Computed values

Calculations on a Sc–F defect pair (Sc_Zr–F_i) in monoclinic ZrO2 with PBE0 (remark: Sc_Zr–F_i(0) can rearrange into a lower defect; the host may rearrange around Sc_Zr–F_i(0); Sc_Zr–F_i can rearrange into a lower defect; the host may rearrange around F_i(0); F_i can rearrange into a lower defect) yield a binding energy E_b (positive if bound) for (Sc_Zr-F_i)× formed from Sc_Zr× + F_i× of 0.97 eV.

With HSE06, we obtain for an O–O defect pair (OC–OC) in 4H-SiC a binding energy E_b (positive if bound) for (O_C-O_C)•• formed from O_C• + O_C• of 1.38 eV, a binding energy E_b (positive if bound) for (O_C-O_C)× formed from O_C× + O_C× of 1.33 eV and a binding energy E_b (positive if bound) for (O_C-O_C)′ formed from O_C× + O_C× + e⁻ of 1.40 eV.

Calculations on a Mg–P defect pair (MgSi–PSi) in α-quartz SiO2 in P3_221 with HSE06 (remark: the host may rearrange around Mg_Si–P_Si(+2); the host may rearrange around Mg_Si(+1); a lower state of Mg_Si(+1) may be missing) yield a binding energy E_b (positive if bound) for E_F at the VBM of 0.50 eV.